DFT results

Calculations on GeSi2N4 in Pm with MACE-MPA-0 (machine-learned potential) yield a unit cell volume (14 atoms) of 157.3 Å³.